DFT results

full-Heusler Ru2VGa, electron carriers
functional: HSE06+SOC
Seebeck coefficient at room temperature and a carrier concentration of 1e+18 cm⁻³: -35 μV/K
Seebeck coefficient at room temperature and a carrier concentration of 1e+19 cm⁻³: -61 μV/K
Seebeck coefficient at room temperature and a carrier concentration of 1e+20 cm⁻³: -100 μV/K
Seebeck coefficient at room temperature and a carrier concentration of 1e+21 cm⁻³: -26 μV/K

Ba8Bi4O17 in P1, holes
functional: HSE06+SOC
Seebeck coefficient at room temperature and a carrier concentration of 1e+18 cm⁻³: 483 μV/K
Seebeck coefficient at room temperature and a carrier concentration of 1e+19 cm⁻³: 284 μV/K
Seebeck coefficient at room temperature and a carrier concentration of 1e+20 cm⁻³: 92 μV/K

NZP-type calcium zirconium phosphate, electron carriers
functional: HSE06+SOC
remark: The electrons are so heavy that they may hop rather than move in bands, which the calculation assumes
Seebeck coefficient at room temperature and a carrier concentration of 1e+18 cm⁻³: -743 μV/K
Seebeck coefficient at room temperature and a carrier concentration of 1e+19 cm⁻³: -544 μV/K
Seebeck coefficient at room temperature and a carrier concentration of 1e+20 cm⁻³: -345 μV/K
Seebeck coefficient at room temperature and a carrier concentration of 1e+21 cm⁻³: -133 μV/K

monoclinic NaYMgWO6 in #4, electron carriers
functional: HSE06+SOC
remark: The electrons are so heavy that they may hop rather than move in bands, which the calculation assumes
Seebeck coefficient at room temperature and a carrier concentration of 1e+18 cm⁻³: -682 μV/K
Seebeck coefficient at room temperature and a carrier concentration of 1e+19 cm⁻³: -484 μV/K
Seebeck coefficient at room temperature and a carrier concentration of 1e+20 cm⁻³: -294 μV/K
Seebeck coefficient at room temperature and a carrier concentration of 1e+21 cm⁻³: -137 μV/K